Simulation summary

r²SCAN predicts that Chevrel phase LiMo₆Se₈ (R3̄, No. 148) has a density of 6.43 g/cm^3, a decomposition energy ΔEd (compound minus competing phases) of 25 meV/atom, an atomisation energy per atom of 4.40 eV atom⁻¹ and an electronic density of states at the Fermi level N(EF) of 0.59 per eV per atom.
r²SCAN gives Mn₂Fe₃Ge (I4₁/amd, No. 141) a density of 7.61 g/cm^3, a decomposition energy ΔEd (compound minus competing phases) of 95 meV/atom, an atomisation energy per atom of 4.06 eV atom⁻¹ and an electronic density of states at the Fermi level N(EF) of 0.51 per eV per atom.
r²SCAN predicts that CaY₃ (P6̄m2, No. 187) has a density of 3.61 g/cm^3, a decomposition energy ΔEd (compound minus competing phases) of 39 meV/atom, an atomisation energy per atom of 3.57 eV atom⁻¹ and an electronic density of states at the Fermi level N(EF) of 0.72 per eV per atom.
r²SCAN predicts that ScW₂N₄ (Pmma, No. 51) (NM calculation) has a density of 9.89 g/cm^3, an atomisation energy per atom of 6.61 eV atom⁻¹ and an electronic density of states at the Fermi level N(EF) of 0.307 per eV per atom.
r²SCAN predicts that Sc₅AsS₆ (P1̄, No. 2) has a density of 3.20 g/cm^3 and an atomisation energy per atom of 5.46 eV atom⁻¹.
r2SCAN+rVV10 predicts that Sr₆CaY₂O₉ (P3̄1m, No. 162) has a density of 5.23 g/cm^3, a decomposition energy ΔEd (compound minus competing phases) of 81 meV/atom, an atomisation energy per atom of 5.75 eV atom⁻¹ and an electronic density of states at the Fermi level N(EF) of 0.18 per eV per atom.
r²SCAN gives Ti₃ON (R3̄, No. 148) a density of 5.18 g/cm^3, a decomposition energy ΔEd (compound minus competing phases) of 46 meV/atom, an atomisation energy per atom of 6.29 eV atom⁻¹ and an electronic density of states at the Fermi level N(EF) of 0.58 per eV per atom.
r²SCAN predicts that CrMn₄Co₁₀Ga₅ (R3̄m, No. 166) has a density of 8.72 g/cm^3, a decomposition energy ΔEd (compound minus competing phases) of 16 meV/atom, an atomisation energy per atom of 4.08 eV atom⁻¹ and an electronic density of states at the Fermi level N(EF) of 0.50 per eV per atom.